Computed values

Q: What does r2SCAN give for rhombohedral Ga3P2As [R3]?
A: The lattice parameter along the a axis is 6.738 Å and the lattice parameter c is 19.25 Å.